According to PBE, orthorhombic YbPtIn2 [Cmcm, orthorhombic] has a total magnetic moment of 0.00 μB per formula unit.
At the v2-sregTM level, CrFe3Te4 [P-43m] (remark: another spin order may be lower) shows a total magnetic moment of 7.69 μB per formula unit.
At the TM level, MnFe3PtCo [Pmm2] (remark: doubtful; another spin order may be lower) shows a total magnetic moment of 6.17 μB per formula unit.
At the PBEsol level, cubic NdVO3 [Pm-3m, cubic] (remark: another spin order may be lower) shows a total magnetic moment of 3.56 μB per formula unit.
At the r2SCAN+rVV10 level, orthorhombic TlCuZrS3 [Cmcm, orthorhombic] shows a total magnetic moment of 0.00 μB per formula unit.
At the PBE level, WCr3O8 [Pm] (remark: doubtful: the k-mesh, or the interpolation on it, may be too coarse; another spin order may be lower) shows a total magnetic moment of 7.47 μB per formula unit.
At the PBE level, orthorhombic Zr2Bi [Pmmn, orthorhombic] shows a total magnetic moment of 0.00 μB per formula unit.
At the PBEsol level, hexagonal FeAl3N4 [P63mc, hexagonal] shows a total magnetic moment of 0.00 μB per formula unit.
According to PBE, L11 CoPt [R-3m] has a total magnetic moment of 2.13 μB per formula unit.
According to r2SCAN, CaSiP2 [I-42d] has a total magnetic moment of 0.00 μB per formula unit.
According to r2SCAN, hexagonal TaMoC2 [P63/mmc, hexagonal] has a total magnetic moment of 0.00 μB per formula unit.
According to HSEsol, tetragonal CdAl2S4 [I-42m, tetragonal] has a total magnetic moment of 0.00 μB per formula unit.
According to HSE06, triclinic RbCrSnSe4 [P1, triclinic] (remark: another spin order may be lower) has a total magnetic moment of 3.00 μB per formula unit.
According to r2SCAN, orthorhombic AgInS2 [Pna21, orthorhombic] has a total magnetic moment of 0.00 μB per formula unit.
At the r2SCAN+U level, triclinic Li4CrRhO6 [P1, triclinic] shows a total magnetic moment of 0.00 μB per formula unit.
According to r2SCAN, cubic NaAgSi [F-43m, cubic] has a total magnetic moment of 0.00 μB per formula unit.